At the DFT (r2SCAN) level, Sr12InGa6 (space group Im-3) shows a ΔE_hull of 78 meV per atom, an E_coh of 2.48 eV atom⁻¹, a D(EF) of 0.91 per eV per atom, a band-structure Sommerfeld coefficient γ_band of 40.9 mJ/(mol K²) and a mass per unit volume of 3.72 g/cc.
At the DFT (r2SCAN) level, NiRhIr2 (space group Pmm2) shows a ΔE_hull of 28 meV per atom, an E_coh of 6.08 eV atom⁻¹, a D(EF) of 0.96 per eV per atom, a band-structure Sommerfeld coefficient γ_band of 9.08 mJ/(mol K²), a mass per unit volume of 17.09 g/cc and a formation energy with SOC of -0.006 eV atom⁻¹.
According to DFT (r2SCAN), La2AgIn7 (space group P4mm) has a ΔE_hull of 64 meV per atom, an E_coh of 3.18 eV atom⁻¹, a D(EF) of 0.28 per eV per atom, a band-structure Sommerfeld coefficient γ_band of 6.6 mJ/(mol K²) and a mass per unit volume of 7.39 g/cc.
According to DFT (r2SCAN), Ba3InSi (space group C2/m) has a ΔE_hull of 102 meV per atom, an E_coh of 3.03 eV atom⁻¹, a D(EF) of 0.53 per eV per atom, a band-structure Sommerfeld coefficient γ_band of 6.25 mJ/(mol K²) and a mass per unit volume of 4.48 g/cc.
At the DFT (r2SCAN) level, TaNiAl (space group Imma) shows a ΔE_hull of 0.0 meV per atom, an E_coh of 5.89 eV atom⁻¹, a D(EF) of 0.62 per eV per atom, a band-structure Sommerfeld coefficient γ_band of 4.38 mJ/(mol K²), a mass per unit volume of 10.67 g/cc and a formation energy with SOC of -0.492 eV atom⁻¹.
According to DFT (r2SCAN), TaCoNi14 (space group Amm2) has a ΔE_hull of 86 meV per atom, an E_coh of 4.87 eV atom⁻¹, a D(EF) of 1.16 per eV per atom, a band-structure Sommerfeld coefficient γ_band of 43.7 mJ/(mol K²), a mass per unit volume of 10.05 g/cc and a formation energy with SOC of -0.005 eV atom⁻¹.
At the DFT (r2SCAN) level, SmIr2Ge2 (space group P4/nmm) (remark: 4f levels left out) shows a ΔE_hull of 0.0 meV per atom, a D(EF) of 0.47 per eV per atom, a band-structure Sommerfeld coefficient γ_band of 5.55 mJ/(mol K²), a mass per unit volume of 12.53 g/cc and a formation energy with SOC of -0.856 eV atom⁻¹.
According to DFT (r2SCAN), ScZnGaSi (space group Pmmm) has a ΔE_hull of 84 meV per atom, an E_coh of 3.65 eV atom⁻¹, a D(EF) of 0.38 per eV per atom, a band-structure Sommerfeld coefficient γ_band of 3.56 mJ/(mol K²) and a mass per unit volume of 5.40 g/cc.
According to DFT (r2SCAN), La4Ru2In5 (space group P2/m) has a ΔE_hull of 114 meV per atom, an E_coh of 4.13 eV atom⁻¹, a D(EF) of 0.67 per eV per atom, a band-structure Sommerfeld coefficient γ_band of 17.3 mJ/(mol K²) and a mass per unit volume of 7.37 g/cc.
According to r2SCAN+rVV10, SnBi (space group Fmmm) has a ΔE_hull of 84 meV per atom, an E_coh of 2.92 eV atom⁻¹, a D(EF) of 0.46 per eV per atom, a band-structure Sommerfeld coefficient γ_band of 2.16 mJ/(mol K²), a mass per unit volume of 8.99 g/cc and a formation energy with SOC of 0.095 eV atom⁻¹.
According to DFT (r2SCAN), FeNb2Se4 (space group C2/m) has a ΔE_hull of 62 meV per atom, an E_coh of 4.77 eV atom⁻¹, a D(EF) of 0.30 per eV per atom, a band-structure Sommerfeld coefficient γ_band of 4.97 mJ/(mol K²) and a mass per unit volume of 6.69 g/cc.
According to DFT (r2SCAN), CuAg6Zn5 (space group Immm) has a ΔE_hull of 51 meV per atom, an E_coh of 2.38 eV atom⁻¹, a D(EF) of 0.26 per eV per atom, a band-structure Sommerfeld coefficient γ_band of 7.3 mJ/(mol K²) and a mass per unit volume of 9.35 g/cc.
According to r2SCAN+U, NaCe3Br8 (space group R-3m) has a ΔE_hull of 70 meV per atom, a D(EF) of 0.75 per eV per atom, a band-structure Sommerfeld coefficient γ_band of 21.2 mJ/(mol K²) and a mass per unit volume of 4.14 g/cc.
According to DFT (r2SCAN), Ba2Pt6GaP (space group R-3m) has a ΔE_hull of 19 meV per atom, an E_coh of 5.30 eV atom⁻¹, a D(EF) of 0.39 per eV per atom, a band-structure Sommerfeld coefficient γ_band of 9.2 mJ/(mol K²), a mass per unit volume of 12.17 g/cc and a formation energy with SOC of -0.816 eV atom⁻¹.
According to DFT (r2SCAN), MgAu2Al (space group P4/mmm) has a ΔE_hull of 62 meV per atom, an E_coh of 3.51 eV atom⁻¹, a D(EF) of 0.24 per eV per atom, a band-structure Sommerfeld coefficient γ_band of 2.28 mJ/(mol K²), a mass per unit volume of 11 g/cc and a formation energy with SOC of -0.488 eV atom⁻¹.
According to DFT (r2SCAN), V2W6Mo (space group P-3m1) has a ΔE_hull of 22 meV per atom, an E_coh of 7.04 eV atom⁻¹, a D(EF) of 0.40 per eV per atom, a band-structure Sommerfeld coefficient γ_band of 8.55 mJ/(mol K²), a mass per unit volume of 15.68 g/cc and a formation energy with SOC of -0.057 eV atom⁻¹.
At the r2SCAN+rVV10 level, Ag2SbSiTe4 (space group Fmm2) shows a ΔE_hull of 142 meV per atom, an E_coh of 2.97 eV atom⁻¹, a D(EF) of 0.19 per eV per atom, a band-structure Sommerfeld coefficient γ_band of 3.68 mJ/(mol K²), a mass per unit volume of 5.75 g/cc and a formation energy with SOC of 0.031 eV atom⁻¹.
According to DFT (r2SCAN), BiCu2F6 (space group C2/m) has a ΔE_hull of 100 meV per atom, an E_coh of 3.68 eV atom⁻¹, a D(EF) of 0.34 per eV per atom, a band-structure Sommerfeld coefficient γ_band of 7.20 mJ/(mol K²), a mass per unit volume of 5.83 g/cc and a formation energy with SOC of -1.912 eV atom⁻¹.
At the DFT (r2SCAN) level, Ag2V3TeS6 (space group Pm) shows a ΔE_hull of 0.0 meV per atom, an E_coh of 4.15 eV atom⁻¹, a D(EF) of 0.17 per eV per atom, a band-structure Sommerfeld coefficient γ_band of 4.8 mJ/(mol K²), a mass per unit volume of 5.27 g/cc and a formation energy with SOC of -0.836 eV atom⁻¹.
According to DFT (r2SCAN), VMn3Pd12 (space group P4/mmm) has a ΔE_hull of 5 meV per atom, an E_coh of 4.32 eV atom⁻¹, a D(EF) of 0.79 per eV per atom, a band-structure Sommerfeld coefficient γ_band of 29.8 mJ/(mol K²) and a mass per unit volume of 10.5 g/cc.
According to r2SCAN+rVV10, LaYBiI2 (space group P3m1) has a ΔE_hull of 8 meV per atom, an E_coh of 4.25 eV atom⁻¹, a D(EF) of 0.35 per eV per atom, a band-structure Sommerfeld coefficient γ_band of 4.10 mJ/(mol K²), a mass per unit volume of 6.10 g/cc and a formation energy with SOC of -1.421 eV atom⁻¹.
At the DFT (r2SCAN) level, La6AuZn5 (space group Immm) shows a ΔE_hull of 12 meV per atom, an E_coh of 3.28 eV atom⁻¹, a D(EF) of 0.96 per eV per atom, a band-structure Sommerfeld coefficient γ_band of 27.0 mJ/(mol K²), a mass per unit volume of 7.07 g/cc and a formation energy with SOC of -0.416 eV atom⁻¹.
According to DFT (r2SCAN), Y5Sc3S8 (space group R-3m) has a ΔE_hull of 24 meV per atom, an E_coh of 5.71 eV atom⁻¹, a D(EF) of 0.51 per eV per atom, a band-structure Sommerfeld coefficient γ_band of 19.2 mJ/(mol K²) and a mass per unit volume of 4.37 g/cc.
According to DFT (r2SCAN), La5Al2Sn5 (space group C2/m) has a ΔE_hull of 29 meV per atom, an E_coh of 4.37 eV atom⁻¹, a D(EF) of 0.44 per eV per atom, a band-structure Sommerfeld coefficient γ_band of 12.6 mJ/(mol K²), a mass per unit volume of 6.24 g/cc and a formation energy with SOC of -0.778 eV atom⁻¹.
According to DFT (r2SCAN), CrRh3Se4 (space group P-43m) has a ΔE_hull of 199 meV per atom, an E_coh of 4.07 eV atom⁻¹, a D(EF) of 0.45 per eV per atom, a band-structure Sommerfeld coefficient γ_band of 8.48 mJ/(mol K²) and a mass per unit volume of 6.42 g/cc.
At the DFT (r2SCAN) level, Ca6MgNi (space group R-3m) shows a ΔE_hull of 106 meV per atom, an E_coh of 2.31 eV atom⁻¹, a D(EF) of 0.64 per eV per atom, a band-structure Sommerfeld coefficient γ_band of 12.08 mJ/(mol K²) and a mass per unit volume of 1.83 g/cc.
At the r2SCAN+rVV10 level, Ag2InSnCl8 (space group P2/m) shows a ΔE_hull of 68 meV per atom, an E_coh of 2.97 eV atom⁻¹, a D(EF) of 0.27 per eV per atom, a band-structure Sommerfeld coefficient γ_band of 7.7 mJ/(mol K²), a mass per unit volume of 4.05 g/cc and a formation energy with SOC of -1.049 eV atom⁻¹.
At the DFT (r2SCAN) level, Cu14AuAl (space group Amm2) shows a ΔE_hull of 21 meV per atom, an E_coh of 3.89 eV atom⁻¹, a D(EF) of 0.29 per eV per atom, a band-structure Sommerfeld coefficient γ_band of 11.0 mJ/(mol K²), a mass per unit volume of 9.59 g/cc and a formation energy with SOC of -0.045 eV atom⁻¹.
At the DFT (r2SCAN) level, ZrRu2P2 (space group I4/mmm) shows a ΔE_hull of 63 meV per atom, an E_coh of 5.94 eV atom⁻¹, a D(EF) of 0.34 per eV per atom, a band-structure Sommerfeld coefficient γ_band of 3.95 mJ/(mol K²) and a mass per unit volume of 8.08 g/cc.
According to r2SCAN+rVV10, Ca4LaTe5 (space group I4/mmm) has a ΔE_hull of 18 meV per atom, an E_coh of 4.45 eV atom⁻¹, a D(EF) of 0.19 per eV per atom, a band-structure Sommerfeld coefficient γ_band of 4.5 mJ/(mol K²), a mass per unit volume of 4.81 g/cc and a formation energy with SOC of -1.883 eV atom⁻¹.
At the DFT (r2SCAN) level, Zr2Be2Zn (space group Cmmm) shows a ΔE_hull of 0.0 meV per atom, an E_coh of 4.35 eV atom⁻¹, a D(EF) of 0.49 per eV per atom, a band-structure Sommerfeld coefficient γ_band of 5.80 mJ/(mol K²) and a mass per unit volume of 5.71 g/cc.
According to r2SCAN+rVV10, InPuOTe2 (space group P4/nmm) has a ΔE_hull of 22 meV per atom, an E_coh of 4.49 eV atom⁻¹, a D(EF) of 0.65 per eV per atom, a band-structure Sommerfeld coefficient γ_band of 7.65 mJ/(mol K²), a mass per unit volume of 8.01 g/cc and a formation energy with SOC of -1.647 eV atom⁻¹.